compound, symmetry, functional, total magnetic moment per formula unit [μB]
Sr2TeOF6, Cc, r²SCAN, 0.00